Computed values

triclinic C9H19NO7 (space group P1) by r2SCAN+rVV10 → elastic constant (C24) -4.4 GPa, elastic constant (C25) -0.1 GPa, elastic constant (C26) 11.4 GPa, elastic constant (C34) 1.1 GPa, elastic constant (C35) -1.7 GPa, elastic constant (C36) -0.5 GPa
orthorhombic Ni6TiSi3Ge (space group Amm2) by vdW-DF-C09 (remark: doubtful: it includes the strain energy of another functional's geometry) → energy of mixing from Ni6TiGe4 and Ni6TiSi4 in the P-6m2 structure -6.583 meV/atom
Sn3Si3N8 (space group P-6), Bi substituting for Si, 1 in 6 by DD-RSH-CAM → theoretical gap between filled and empty levels 0.000 eV
YMgCuZn (space group F-43m) by r2SCAN meta-GGA → interband ε2 (0.5 eV) 52, interband ε2 (0.75 eV) 40, interband ε2 (1 eV) 28, interband ε2 (1.25 eV) 23, interband ε2 (1.5 eV) 18, interband ε2 (2 eV) 6.1
hexagonal Hf2Mn3Ga (space group P63/mmc), Al incorporated on the Ga sublattice (AlGa), 1 in 6 by DFT (PBEsol) → density of states within about 0.4 eV of the Fermi level 1.007 states/eV per atom
monoclinic SrPbBr4 (space group C2/m) by r2SCAN shifted to the HSE06 gap + SOC → refractive index at 589 nm (perpendicular to the bc plane) 2.02, refractive index at 589 nm (along c) 2.11, refractive index at 589 nm (along b) 2.12
SrNpTiO6 (space group P-31c) by r2SCAN meta-GGA → net moment 0.11 μB per atom
cubic LaCu3Ru4O12 (space group Im-3), (110) surface, outermost layer a half-occupied layer of O, subsurface 2 O and O by r2SCAN meta-GGA → work function 5.88 eV
hexagonal SrPdAs (space group P63/mmc) by HSE12s (remark: doubtful) → density of states within about 0.4 eV of the Fermi level 0.342 states/eV per atom
alpha-MnB2O4 by r2SCAN+U → bulk over shear modulus 1.72, longitudinal sound speed 8.84 km/s, transverse sound speed 5.06 km/s, mean sound speed 5.62 km/s, Debye temperature 825 K, minimum lattice thermal conductivity 2.6 W/(m K)
trigonal VMoC (space group P3m1), (01-11) surface, outermost layer V, subsurface C by r2SCAN meta-GGA → work function 4.41 eV
rhombohedral TiV4CrGa2 (space group R3m) by r2SCAN meta-GGA → energy of formation -0.27 eV per atom